r²SCAN+U gives Li3Fe2(AsO4)3 (P2_1/c) a mh* along b of 3.5 m0 and an a-axis hole mass mh,a of 19 m0. HSE gives Ca2ScNbO6 (R-3) a density ρ of 4.236 g/cc, an avg. NN distance rNN of 2.056 Å, a unit cell dimension a of 5.591 Å, a length of lattice vector c of 13.64 Å and a Ca-site bond length averaged over the 3 nearest neighbours of 2.317 Å. r²SCAN+U gives MgFeAlO4 (P4_122) (at 600 K) a frequency at which the normalised accumulated lattice thermal conductivity for 100 nm crystallites reaches 50% of 100 1/cm and a frequency at which the normalised accumulated lattice thermal conductivity for 100 nm crystallites reaches 90% of 257 1/cm. PBEsol+SOC gives MgIr3 (Imm2) (at 12 GPa) an electronic density of states near the Fermi level (within about 0.2 eV) of 0.491 states/eV per atom and a mean magnitude of the group velocity on the Fermi surface of 5.043 10⁵ m/s. r²SCAN gives Y2Ni4In3 (Cmce) a principal EFG component Vzz at the Y site of 6.50 ×10²¹ V/m² and an EFG asymmetry parameter η at the Y site of 0.35. r²SCAN+rVV10 gives monoclinic HfS3 (001)/orthorhombic GeF2 (101) a work of separation W_sep of 0.19 J m-2, a shortest interatomic distance across the interface of 3.29 Å and a dipole-induced potential shift at the interface of -0.19 eV. HSE06 + SOC gives CB electrons in ZnCN2 (zinc cyanamide) (R-3m) a Seebeck coefficient at 600 K and a carrier concentration of 1e+18 cm⁻³ of -626 uV/K, a Seebeck coefficient at 600 K and a carrier concentration of 1e+19 cm⁻³ of -428 uV/K, a Seebeck coefficient at 600 K and a carrier concentration of 1e+20 cm⁻³ of -235 uV/K and a Seebeck coefficient at 600 K and a carrier concentration of 1e+21 cm⁻³ of -81 uV/K. r²SCAN with HSE06 band edges gives O-site S in valentinite (antimony(III) oxide) (site 8e at 0.15 0.06 0.86) (remark: further charges may be stable) a (+/2+) thermodynamic transition level above the valence band edge of 0.57 eV, a (+/2+) thermodynamic transition level below the conduction band edge of 2.62 eV, a (0/+) thermodynamic transition level above the valence band edge of 0.59 eV and a (0/+) thermodynamic transition level below the conduction band edge of 2.60 eV. GGA-PBEsol predicts that AsF3 (arsenic trifluoride) (P6_3/mmc) has a me* of 2.12 m0. r²SCAN predicts that Ba2MgIr4Ge4 (Cmcm) has a formation energy from the elements of -0.68 eV/atom. r²SCAN gives beta-MoO3 (P21/c) (at 600 K) a median phonon mean free path for heat conduction of 2.0 nm, a median speed of heat-carrying phonons of 3.0 km/s and a κ-weighted median phonon relaxation time of 0.70 ps. Boltzmann equation in r²SCAN, with Si's mass set to 92.9 predicts that Nb3SiN (Cmcm) (temperature: 300, grain: 20, mass of: Si, mass: 92.9) has a r²SCAN BTE mode-averaged phonon linewidth normalized by frequency at room temperature with mass substitution on one element of 0.41 %, an off-diagonal share of the phonon thermal conductivity at room temperature from r2SCAN Boltzmann transport with one atomic species assigned a different mass of 0.59 %, a four-phonon contribution to the total scattering rate of heat-carrying phonons at room temperature with one element's mass modified (BTE, r2SCAN) of 4.7 % and a mean free path above which phonons carry half of the heat at room temperature (Boltzmann transport equation, r²SCAN, altered mass for one element) of 39.0 nm. r²SCAN+U predicts that CoTi2O5 (C2/c) (remark: without LO-TO splitting) has a maximum zone-center phonon frequency (no LO-TO splitting) of 769 1/cm. r²SCAN gives LiBeAs (P4/nmm) a density ρ of 3.49 g/cc, an energy above the convex hull of competing phases of -113 meV per atom and a cohesive energy per atom of 3.33 eV/atom. Measurements on LiBeAs (P4/nmm) find a density of 3.41 g/cm³ (ZrSiS type, single crystal). DFT-LDA gives a neutral Rb vacancy in RbFeSe2 (C2/c) (32-atom cell, from the pure elements) (remark: doubtful: it includes the strain energy of another functional's geometry) a formation energy of 3.06 eV. r²SCAN predicts that WPd2Cu (R3m) has a reflectivity (450 nm) of 59 %, a reflectivity (550 nm) of 59 %, a reflectivity (633 nm) of 60 % and a reflectivity (650 nm) of 61 %.